Simulation summary

Crystal & Space group & Case & observed & Functional & Remark & Result \\
\hline
Ba6 S2 Se3 Te1 & C2/m & - & - & r²SCAN+SOC & - & undoped conductivity over relaxation time (best conducting, 900 K) 5.2e-05 ×10¹⁸ per Ω m s; undoped conductivity over relaxation time (second, 900 K) 4.6e-05 ×10¹⁸ per Ω m s; undoped conductivity over relaxation time (third, 900 K) 3.2e-05 ×10¹⁸ per Ω m s \\
Ca1 Cl6 In1 Tm1 & P$\bar{3}$1c & - & - & r²SCAN+rVV10 & - & energy of formation -2.34 eV per atom \\
KTl(HF2)2 & I422 & - & - & r2SCAN & - & bulk over shear modulus 3.11; longitudinal sound speed 3.14 km/s; transverse sound speed 1.49 km/s; mean sound speed 1.68 km/s; Debye temperature 205 K; minimum lattice thermal conductivity 0.57 W/(m K) \\
H2 I1 Rb1 Se1 & Pmma & - & - & r²SCAN+rVV10 & - & energy above hull 35 meV/atom; cohesive energy 2.59 eV/atom; density 3.12 g/cm³; formation energy with spin-orbit coupling -0.651 eV/atom \\
Zr3VF15 & R-3c & - & - & HSE06 & - & computed least direct gap 3.74 eV \\
Mg2NiGa3 & Cmcm & - & - & r2SCAN & - & shear modulus 36.6 GPa; Young's modulus 96.2 GPa; Poisson ratio 0.31; density 5.53 g/cm³; hydrostatic bulk modulus 85.6 GPa; universal anisotropy index 0.71 \\
Al1 In1 Sb2 & P$\bar{4}$m2 & $\mathrm{Al_{i}}$ center & - & r²SCAN+rVV10 with HSE06 band edges & further charges may be stable & transition level above valence band (+1/0) 1.25 eV; transition level below conduction band (+1/0) 0.01 eV \\
Hf4 N2 Pd1 & Cmcm & - & - & r2SCAN & - & states at the Fermi level 0.45 per eV per atom \\
SrRuZn & P-6m2 & - & - & HSE06 & - & lowest optical phonon at the zone centre (negative if imaginary) 119.6 cm⁻¹ \\
Ca2 P1 Y1 & Ibam & - & - & r2SCAN & - & energy of formation -0.84 eV per atom \\
Be1 Mg1 P4 Sn2 & I$\bar{4}$ & - & - & HSE06+SOC & - & undoped conductivity over relaxation time (900 K) 9.3e-05 ×10¹⁸ per Ω m s \\
F7 P1 Sr1 & P$\bar{1}$ & - & - & r2SCAN & - & field gradient Vzz (Sr) 8.20 ×10²¹ V/m²; field gradient's asymmetry (Sr) 0.54; quadrupole coupling size (Sr) 60.5 MHz; highest NQR line (Sr) 9.84 MHz; field gradient Vzz (P) -1.42 ×10²¹ V/m²; field gradient's asymmetry (P) 0.03 \\
As4 Na8 Ti1 & Fd$\bar{3}$m & - & - & r2SCAN & - & static permittivity 10.0 \\
Co1 Ir1 Mn6 & Amm2 & - & - & r2SCAN & - & energy of formation -0.22 eV per atom \\
Fe7 Zr6 & R$\bar{3}$m & - & - & r2SCAN & - & computed band gap 0.00 eV \\
wurtzite SiC & - & - & SiC (phase not stated): linear thermal expansion coefficient = 4.7 10⁻⁶/K (293 to 1773 K), Grüneisen parameter = 0.76 (300 K) & r2SCAN & - & mean linear thermal expansion at 300 K 2.4 ppm/K; mean linear thermal expansion from 300 to 1000 K 4.2 ppm/K; fully quasi harmonic thermal expansion at 300 K 2.4 ppm/K; mean Gruneisen parameter at 300 K 0.74; thermal pressure at 300 K 1.6 MPa/K; zero point swelling 0.80 % of volume \\
NiAs-type BaO & P6$_{3}$/mmc & $\mathrm{As_{O}}$ center, 1 of 24 replaced & - & PBEsol & doubtful: two programs disagree under PBEsol & largest spin moment on one atom 0.508 μB \\
Cu4 Ni5 & I4/mmm & - & - & MEAM (force field) & - & lowest optical phonon at the zone centre (negative if imaginary) 158.5 cm⁻¹ \\
Gd2MgTl & Fm-3m & - & - & r2SCAN & - & energy of formation -0.32 eV per atom \\
Nb1 O6 Ta1 V2 & R3 & - & - & r²SCAN+U & - & elastic constant (C15) -11.6 GPa \\
diamond-cubic Ge & Fd-3m & P on Ge's site next to Sb on Ge's site & - & r2SCAN & - & lowest energy found relative to the nearest pair (charge +2, 4.01 Å apart) -0.20 eV; lowest energy found relative to the nearest pair (charge +2, 4.71 Å apart) -0.22 eV; lowest energy found relative to the nearest pair (charge +2, 5.68 Å apart) -0.26 eV \\
Au2 Pd1 & C2/m & - & - & EAM (force field) & without LO-TO splitting & top optical phonon 154 cm⁻¹ \\
Ba2Au3Cu & Fmmm & neutral H interstitial, 36-atom cell & - & PBEsol & - & density of states within about 0.4 eV of the Fermi level 0.380 states/eV per atom \\
CaPt electrode on a-ZrO$_{2}$ & - & - & - & r2SCAN & a learned potential made the glass & work function of the parted electrode 2.66 eV; unrelaxed work of separation 2.25 J/m² \\
Cr2 Fe1 Ir1 O8 & Cmmm & - & - & r²SCAN+U & - & absorption of a small sphere in water (400 to 700 nm) 16 μm²/μm³; absorption of a small sphere in water (700 to 1350 nm) 15 μm²/μm³ \\
anti-K2NiF4-type Sr$_{4}$Sb$_{2}$O & - & - & - & HSE06 & - & computed band gap 1.56 eV \\
amorphous Si66Ba20La8Al6 oxynitride with 17% N & - & - & - & r²SCAN+rVV10 & a learned potential made the glass & density 3.692 g/cm³; Young's modulus 77.286 GPa; mean coordination of the cations 5.022; mean bond length 2.140 Å; formation energy -2.808 eV/atom \\
Cd3 S1 Se2 & Cc & (010)-oriented surface, 19.1 Å thick film & - & OFR2 & doubtful: it includes the strain energy of another functional's geometry & surface energy 0.41 J/m² \\
In3 Mn1 Pd4 & P4/mmm & - & - & r2SCAN & - & permittivity at 633 nm (ε1) -3.0; permittivity at 633 nm (ε2) 7.1 \\
Al1 Cu1 Pt2 & P4mm & - & - & EAM (force field) & - & volume 14.3 Å³ per atom \\
Cd1 P1 Sb1 & C2 & - & - & PBEsol & - & lowest optical phonon at the zone centre (negative if imaginary) 45.53 cm⁻¹; mean lattice thermal conductivity at 300 K 2.248 W/(m K); mean lattice thermal conductivity at 300 K with a single isotope of each element 2.260 W/(m K) \\
Au1 O3 Se1 & P$\bar{1}$ & - & - & r²SCAN+D3(BJ) & doubtful & mean electron mass 0.71 electron masses \\